| crystal | space group | system | theory | bulk modulus B [GPa] |
|---|---|---|---|---|
| CaNiRhP$_{2}$ | I$\bar{4}$m2 | - | r²SCAN | 134 |
| Ti$_{3}$GeO | Pm$\bar{3}$m | - | SevenNet-0 (machine-learned potential) | 147 |
| Ce$_{3}$Ni$_{6}$Si$_{2}$ | Im$\bar{3}$m | - | r²SCAN | 107 |
| ScZrCSe | P-3m1 | - | r²SCAN | 140 |
| Rb$_{2}$TeCl$_{4}$I$_{2}$ | I4/m | cell parameters taken from Cs$_{2}$TeCl$_{4}$I$_{2}$ | GGA-PBEsol | 8 |
| Ce2Ru2Sn | Cmmm | - | r²SCAN | 105 |
| Cd6InSb4I3 | R3 | - | r²SCAN | 29 |
| SrMgSn | Pnma | - | r²SCAN | 40 |